DFT results

compound, symmetry, system, functional, remark, result
W2MoSe6, #187, under 2 GPa pressure, mTASK, -, mean electron effective mass 0.73 m_e
K3LaBi2S6, #12, -, r2SCAN+rVV10, -, field gradient Vzz (La) 5.63 ×10²¹ V/m²; field gradient's asymmetry (La) 0.03; quadrupole coupling size (La) 28.0 MHz; highest NQR line (La) 6.00 MHz; field gradient Vzz (Bi) -0.81 ×10²¹ V/m²; field gradient's asymmetry (Bi) 0.08
Zr4Co3Cu, Pmm2, -, DFT (r2SCAN), elastically unstable, density 7.55 g/cm³
Fe6Ge2B, #189, -, r2SCAN+DMFT at 600 K with a fixed double counting, -, "magnetic ions' share of the states at the poorer edge of the gap by DMFT, taken as 0 if there is no gap or a wide band sets it 0.00 %; mean lasting moment of the Fe atoms by DMFT 1.37 μB"